[LAK] ordered W₀.₅Mo₀.₅Rh (Pmmm) (remark: doubtful): mean carrier speed at the Fermi energy = 6.067 10⁵ m/s